Calculated properties

Compound	Space group	Functional	Remark	Result
WAl	Pm-3m	r2SCAN meta-GGA	the magnetic order is undecided	net magnetic moment 0.00 μB per formula unit
MoN$_2$F$_4$	P$\bar{1}$, no. 2	r2SCAN+rVV10	other calculations of this phase find no net moment	net moment per formula unit 2.00 μB